First-principles data

Task: estimate the r²SCAN result for orthorhombic Al2Au6Ti (Fmmm, #69).
Answer: reflectance (λ = 450 nm) 53 %, reflectance (λ = 550 nm) 54 %, reflectance (λ = 633 nm) 57 % and reflectance (λ = 650 nm) 57 %